Computed values

Task: estimate the r²SCAN + spin-orbit coupling result for holes in Rb2ZnI4 (P21/m).
Answer: absolute Seebeck coefficient S(T = 600 K) at doping level N = 1e+18 cm⁻³ 644 uV/K, absolute Seebeck coefficient S(T = 600 K) at doping level N = 1e+19 cm⁻³ 446 uV/K, absolute Seebeck coefficient S(T = 600 K) at doping level N = 1e+20 cm⁻³ 255 uV/K and absolute Seebeck coefficient S(T = 600 K) at doping level N = 1e+21 cm⁻³ 97 uV/K

Q: What does HSE06 + spin-orbit coupling give for free holes in monoclinic AsInTe3 (#11)?
A: The absolute Seebeck coefficient S(T = 600 K) at doping level N = 1e+18 cm⁻³ is -54 uV/K, the absolute Seebeck coefficient S(T = 600 K) at doping level N = 1e+19 cm⁻³ is -2 uV/K, the absolute Seebeck coefficient S(T = 600 K) at doping level N = 1e+20 cm⁻³ is 223 uV/K and the absolute Seebeck coefficient S(T = 600 K) at doping level N = 1e+21 cm⁻³ is 114 uV/K.

Q: What does HSE06 + spin-orbit coupling give for electrons in PdF4 (Fdd2) (remark: The electrons are so heavy that they may hop rather than move in bands, which the calculation assumes)?
A: The absolute Seebeck coefficient S(T = 600 K) at doping level N = 1e+18 cm⁻³ is -843 uV/K, the absolute Seebeck coefficient S(T = 600 K) at doping level N = 1e+19 cm⁻³ is -645 uV/K, the absolute Seebeck coefficient S(T = 600 K) at doping level N = 1e+20 cm⁻³ is -446 uV/K and the absolute Seebeck coefficient S(T = 600 K) at doping level N = 1e+21 cm⁻³ is -244 uV/K.

Task: estimate the r²SCAN + spin-orbit coupling result for free holes in orthorhombic BCoMo (#62) (remark: The undoped crystal's own electrons and holes change the coefficient by 10 μV/K or more up to 10²¹ per cm³ at 300 K, up to 10²¹ at 600 K and up to 10²¹ at 900 K, and the second set's often at heavier doping and lower temperature too. Those values hang on the overlap, and on giving electrons and holes the same relaxation time. r2SCAN can close a real gap. HSE06 gives these bands no gap).
Answer: absolute Seebeck coefficient S(T = 600 K) at doping level N = 1e+18 cm⁻³ 7 uV/K, absolute Seebeck coefficient S(T = 600 K) at doping level N = 1e+19 cm⁻³ 7 uV/K, absolute Seebeck coefficient S(T = 600 K) at doping level N = 1e+20 cm⁻³ 9 uV/K and absolute Seebeck coefficient S(T = 600 K) at doping level N = 1e+21 cm⁻³ 20 uV/K

Task: estimate the r²SCAN + spin-orbit coupling result for free holes in beta-O2Te (#61).
Answer: absolute Seebeck coefficient S(T = 600 K) at doping level N = 1e+18 cm⁻³ 673 uV/K, absolute Seebeck coefficient S(T = 600 K) at doping level N = 1e+19 cm⁻³ 476 uV/K, absolute Seebeck coefficient S(T = 600 K) at doping level N = 1e+20 cm⁻³ 288 uV/K and absolute Seebeck coefficient S(T = 600 K) at doping level N = 1e+21 cm⁻³ 142 uV/K

Task: estimate the r²SCAN + spin-orbit coupling result for free holes in orthorhombic AgB3O5 (#33) (remark: The holes are so heavy that they may hop rather than move in bands, which the calculation assumes).
Answer: absolute Seebeck coefficient S(T = 600 K) at doping level N = 1e+18 cm⁻³ 826 uV/K, absolute Seebeck coefficient S(T = 600 K) at doping level N = 1e+19 cm⁻³ 627 uV/K, absolute Seebeck coefficient S(T = 600 K) at doping level N = 1e+20 cm⁻³ 429 uV/K and absolute Seebeck coefficient S(T = 600 K) at doping level N = 1e+21 cm⁻³ 229 uV/K

Task: estimate the HSE06 + spin-orbit coupling result for electrons in Rb2TeSe2 (Cmc21).
Answer: absolute Seebeck coefficient S(T = 600 K) at doping level N = 1e+18 cm⁻³ -577 uV/K, absolute Seebeck coefficient S(T = 600 K) at doping level N = 1e+19 cm⁻³ -379 uV/K, absolute Seebeck coefficient S(T = 600 K) at doping level N = 1e+20 cm⁻³ -184 uV/K and absolute Seebeck coefficient S(T = 600 K) at doping level N = 1e+21 cm⁻³ -44 uV/K

Q: What does HSE06 + spin-orbit coupling give for electrons in Ag2GeTe2S (Cmc21)?
A: The absolute Seebeck coefficient S(T = 600 K) at doping level N = 1e+18 cm⁻³ is -367 uV/K, the absolute Seebeck coefficient S(T = 600 K) at doping level N = 1e+19 cm⁻³ is -199 uV/K, the absolute Seebeck coefficient S(T = 600 K) at doping level N = 1e+20 cm⁻³ is -132 uV/K and the absolute Seebeck coefficient S(T = 600 K) at doping level N = 1e+21 cm⁻³ is -74 uV/K.

Q: What does r²SCAN + spin-orbit coupling give for free holes in tetragonal Al2GeTe4 (#82) (remark: The undoped crystal's own electrons and holes change the coefficient by 10 μV/K or more up to 10¹⁸ per cm³ at 600 K and up to 10¹⁹ at 900 K, and the second set's often at heavier doping and lower temperature too. Those values hang on the gap, and on giving electrons and holes the same relaxation time. r2SCAN usually makes a gap too narrow. HSE06 gives these bands a gap of 0.88 eV)?
A: The absolute Seebeck coefficient S(T = 600 K) at doping level N = 1e+18 cm⁻³ is 554 uV/K, the absolute Seebeck coefficient S(T = 600 K) at doping level N = 1e+19 cm⁻³ is 454 uV/K, the absolute Seebeck coefficient S(T = 600 K) at doping level N = 1e+20 cm⁻³ is 259 uV/K and the absolute Seebeck coefficient S(T = 600 K) at doping level N = 1e+21 cm⁻³ is 77 uV/K.

Task: estimate the r²SCAN + spin-orbit coupling result for electrons in the conduction band of hexagonal CaCuSb (#194) (remark: The undoped crystal's own electrons and holes change the coefficient by 10 μV/K or more up to 10²⁰ per cm³ at 300 K, up to 10²¹ at 600 K and up to 10²¹ at 900 K, and the second set's often at heavier doping and lower temperature too. Those values hang on the overlap, and on giving electrons and holes the same relaxation time. r2SCAN can close a real gap. HSE06 gives these bands a gap of 0.11 eV).
Answer: absolute Seebeck coefficient S(T = 600 K) at doping level N = 1e+18 cm⁻³ -26 uV/K, absolute Seebeck coefficient S(T = 600 K) at doping level N = 1e+19 cm⁻³ -36 uV/K, absolute Seebeck coefficient S(T = 600 K) at doping level N = 1e+20 cm⁻³ -115 uV/K and absolute Seebeck coefficient S(T = 600 K) at doping level N = 1e+21 cm⁻³ -142 uV/K

Q: What does HSE06 + spin-orbit coupling give for electrons in the conduction band of tetragonal Ba4O10Zr3 (#139)?
A: The absolute Seebeck coefficient S(T = 600 K) at doping level N = 1e+18 cm⁻³ is -552 uV/K, the absolute Seebeck coefficient S(T = 600 K) at doping level N = 1e+19 cm⁻³ is -354 uV/K, the absolute Seebeck coefficient S(T = 600 K) at doping level N = 1e+20 cm⁻³ is -166 uV/K and the absolute Seebeck coefficient S(T = 600 K) at doping level N = 1e+21 cm⁻³ is -75 uV/K.

Q: What does r²SCAN + spin-orbit coupling give for holes in Ca2YBiO6 (R3) (remark: The holes are so heavy that they may hop rather than move in bands, which the calculation assumes)?
A: The absolute Seebeck coefficient S(T = 600 K) at doping level N = 1e+18 cm⁻³ is 885 uV/K, the absolute Seebeck coefficient S(T = 600 K) at doping level N = 1e+19 cm⁻³ is 687 uV/K, the absolute Seebeck coefficient S(T = 600 K) at doping level N = 1e+20 cm⁻³ is 489 uV/K and the absolute Seebeck coefficient S(T = 600 K) at doping level N = 1e+21 cm⁻³ is 291 uV/K.